Q: What does r2SCAN give for Ho2Al3Si2 (space group C2/m)?
A: The density of states at the Fermi energy is 0.27 per eV per atom.

Task: estimate the r2SCAN result for Ga3Sn5 (space group Cmmm).
Answer: density of states at the Fermi energy 0.45 per eV per atom

Q: What does r2SCAN give for CaTiPt2Zn (space group I-4m2)?
A: The density of states at the Fermi energy is 0.78 per eV per atom.

Q: What does r2SCAN give for LaYNiCu (space group F-43m)?
A: The density of states at the Fermi energy is 0.77 per eV per atom.

Task: estimate the r2SCAN result for Bi12SbO20 (space group I23).
Answer: density of states at the Fermi energy 0.25 per eV per atom

Task: estimate the r2SCAN result for CaLaNiRh (space group Amm2).
Answer: density of states at the Fermi energy 0.26 per eV per atom

Q: What does r2SCAN give for Li4MgGa (space group P6/mmm)?
A: The density of states at the Fermi energy is 0.35 per eV per atom.

Q: What does r2SCAN give for Hf3AgC (space group Cmcm)?
A: The density of states at the Fermi energy is 0.50 per eV per atom.